DFT results

hybrid DFT (HSE06) predicts that K2IrBr6 (No. 12) has a calculated minimum direct energy gap of 0.94 eV.
DFT (r2SCAN) gives Mo2Au (I4/mmm) (at 20 GPa) an electronic DOS in a window of about ±0.2 eV centered on the Fermi energy of 0.631 states/eV per atom and an average Fermi velocity of 6.141 10⁵ m/s.
hybrid DFT (HSE06) gives AuAg2Sn2Sb (No. 166) an electronic DOS in a window of about ±0.2 eV centered on the Fermi energy of 0.403 states/eV per atom.
vdW-DF3-opt1 predicts that ZrMoSi (No. 62) has an electronic DOS in a window of about ±0.4 eV centered on the Fermi energy of 0.485 states/eV per atom.
r2SCAN+U predicts that Tl2FeSnF6 (No. 59) has a Tl-site Vzz of -10.3 ×10²¹ V/m², a quadrupole asymmetry parameter for thallium of 0.98, a Fe-site Vzz of 21.6 ×10²¹ V/m², a quadrupole asymmetry parameter for iron of 0.19, a Sn-site Vzz of -18.4 ×10²¹ V/m² and a quadrupole asymmetry parameter for tin of 0.30.
DFT (r2SCAN) gives Sc3CoRu2Ga3 (No. 189) a bulk modulus B0 of 131 GPa.
DFT (r2SCAN) gives Yb6TeO12 (No. 148) an electron occupation of the 5p subshell per tellurium atom of 1.3, a centre of gravity of the occupied Te 5p states with respect to the top of the valence band of -6.11 eV, an electron occupation of the 2p subshell per oxygen atom of 4.9 and a centre of gravity of the occupied O 2p states with respect to the top of the valence band of -2.77 eV.
r2SCAN+rVV10 with HSE06 band edges predicts that LiO (10-10) [P63/mmc] on a LaP (100) [Fm-3m] substrate has a valence band offset of LiO with respect to LaP of -2.09 eV and a conduction band offset of LiO with respect to LaP of 2.19 eV.
DFT (r2SCAN) gives Pd4AuSe (C2/c) an ε2^inter(0.5 eV) of 83, an ε2^inter(0.75 eV) of 56, an ε2^inter(1 eV) of 41, an ε2^inter(1.25 eV) of 33, an ε2^inter(1.5 eV) of 27 and an ε2^inter(2 eV) of 19.
hybrid DFT (HSE06) predicts that ordered Cd0.5Hg0.5CN2 (No. 164) (3 + 3 superlattice) has a crystallographic density Dx of 5.943 g/cm^3, a mean NN distance of 1.520 Å, a unit-cell parameter a of 3.622 Å, a lattice constant c of 29.00 Å, an average bond length from Cd to its 6 closest atoms of 2.396 Å and an average bond length from Hg to its 6 closest atoms of 2.418 Å.
DFT (r2SCAN) gives CuAl2AsSe2 (No. 119) (at 600 K) a κph ∥ a of 4.3 W/m·K, a lattice thermal conductivity along [010] of 4.3 W/m·K and a lattice thermal conductivity along the c axis of 2.2 W/m·K.
DFT (r2SCAN) predicts that CeB2C (No. 166) has a % change in a per 1% change in cell volume of 0.28 and a Δc/c (%) per 1% ΔV/V of 0.44.
DFT (r2SCAN) predicts that BaAu5In (R-3m) has a nearest-neighbour bond length d(Au–In) of 2.69 Å, an Au–Au nearest-neighbor distance of 2.83 Å and a nearest-neighbour bond length d(Ba–Au) of 3.27 Å.
hybrid DFT (HSE06) gives Ba3Sn2P4 (No. 14) a calculated minimum direct energy gap of 1.43 eV, a calculated band gap in the presence of spin-orbit coupling of 1.34 eV and a calculated direct band gap with SOC of 1.43 eV.
r2SCAN+rVV10 with HSE06 band edges gives a F_S center in SrAu2S2 (No. 141) (in the growth that favours it most) a charge-state +1 formation energy (EF at the VB maximum) of 1.61 eV, a charge-state 0 formation energy (EF at the VB maximum) of 2.67 eV and a charge-state -1 formation energy (EF at the VB maximum) of 3.02 eV.
r2SCAN+rVV10 predicts that amorphous Si72Y28 oxynitride with 48% N (remark: a learned potential made the glass) has a mass density ρm of 3.62 g/cm^3.
DFT (r2SCAN) predicts that YNiCuSn2 (No. 119) has an absorption cross section per particle volume (C_abs/V) for a small sphere immersed in water, 400 to 700 nm of 16 μm²/μm³ and an absorption cross section per particle volume (C_abs/V) for a small sphere immersed in water, 700 to 1350 nm of 8.5 μm²/μm³.
optB86b-vdW gives delafossite CuInO2 (No. 166) a calculated lowest direct bandgap of 0.814 eV.
AM05 gives a W_In center in rock salt InTe (1 in 16) (remark: doubtful: it includes the strain energy of another functional's geometry) a substitution energy of 2.37 eV.
DFT (r2SCAN) predicts that Y3ReC3 (No. 63) has a Re-site Vzz of 45.4 ×10²¹ V/m², a quadrupole asymmetry parameter for rhenium of 0.90, a magnitude of CQ(Re) of 2132 MHz and a maximum rhenium nuclear quadrupole resonance (NQR) frequency of 574 MHz.
r2SCAN+rVV10 predicts that PuSeI (No. 59) has an electron band mass of 15.00 mₑ.
DFT (r2SCAN) gives NaInGe2O6 pyroxene (at 300 K) a 50% quantile of the κL-weighted phonon frequency distribution of 54 cm⁻¹ and a 90% quantile of the κL-weighted phonon frequency distribution of 183 cm⁻¹.
r2SCAN+rVV10 gives the (100) face of Ba3Pd2Sb4 (No. 12) (outermost layer Sb, subsurface Pd) an electron work function of 4.39 eV.
hybrid DFT (HSE06) predicts that a V_As⁰ center (site 2 of 2) in ordered InP0.25As0.75 (No. 166) (32-atom cell) (remark: doubtful) has an electronic DOS in a window of about ±0.4 eV centered on the Fermi energy of 0.299 states/eV per atom.